Simulation summary

Task: estimate the DFT-r2SCAN result for Al$_{2}$ScPd$_{3}$ (space group P4/mmm, tetragonal).
Answer: 300 K lattice-scattering resistivity in the basal plane 12.02 μΩ cm, phonon-induced electrical resistivity in the c direction at 300 K 16.42 μΩ cm, electron-phonon interaction constant lambda 0.454 and electron MFP at 300 K 10.87 nm

Q: What does r2SCAN + SOC give for electrons in the conduction band of trigonal BaSi$_{2}$ (space group P-3m1, trigonal) (remark: The undoped crystal's own electrons and holes change the coefficient by 10 μV/K or more up to 10²¹ per cm³ at 300 K, up to 10²¹ at 600 K and up to 10²¹ at 900 K, and the second set's often at heavier doping and lower temperature too. Those values hang on the overlap, and on giving electrons and holes the same relaxation time. r2SCAN can close a real gap. HSE06 gives these bands no gap)?
A: The largest ratio of power factor to scattering time at 300 K is 0.29 ×10¹⁰ W/(m K² s), the largest ratio of power factor to scattering time at 600 K is 1.4 ×10¹⁰ W/(m K² s) and the largest ratio of power factor to scattering time at 900 K is 3.8 ×10¹⁰ W/(m K² s).

Q: What does r2SCAN+rVV10 give for Ac2Cu (space group C2/m)?
A: The volume is 32.9 Å³/atom.

Q: What does DFT-r2SCAN give for BaF$_{3}$ (space group R-3m, rhombohedral)?
A: The principal component of the electric field gradient at the barium site is 6.74 ×10²¹ V/m², the asymmetry parameter η of the Ba EFG tensor is 0.01, the absolute value of the nuclear quadrupole coupling constant of barium is 38.4 MHz and the frequency of the uppermost Ba NQR line is 19.2 MHz.

Task: estimate the HISS result for TaRuCoGa (space group F-43m, cubic) (under biaxial strain of -2% in the (111) plane).
Answer: theoretical band gap E$_{g}$ 0.00 eV

Task: estimate the r2SCAN+rVV10 result for RbPSe$_{2}$S (space group Immm, orthorhombic) (calculated at 300 K).
Answer: lattice thermal conductivity κ$_{L}$ 0.46 W/(m·K), monoisotopic lattice thermal conductivity 0.46 W/(m·K), lattice thermal conductivity of a polycrystal with 100 nm grains 0.42 W/(m·K), lattice heat diffusivity 0.35 mm²/s, ρc_v 1.29 MJ/(m³ K) and heat-capacity-weighted anharmonic linewidth (% of frequency) 7.9

Q: What does r2SCAN+rVV10 give for Y3Bi2S (space group P-3m1)?
A: The Y 4d electron count per atom (filled states) is 2.0, the Bi 6s electron count per atom (filled states) is 1.6, the occupied Bi 6s band center relative to the Fermi level is -11.15 eV, the Bi 6p electron count per atom (filled states) is 3.8, the occupied Bi 6p band center relative to the Fermi level is -2.59 eV and the S 3p electron count per atom (filled states) is 4.7.

Task: estimate the DFT-r2SCAN result for V$_{2}$Rh$_{3}$ (space group Immm, orthorhombic).
Answer: principal component of the electric field gradient at the vanadium site 1.04 ×10²¹ V/m², asymmetry parameter η of the V EFG tensor 0.38, absolute value of the nuclear quadrupole coupling constant of vanadium 1.30 MHz and frequency of the uppermost V NQR line 0.275 MHz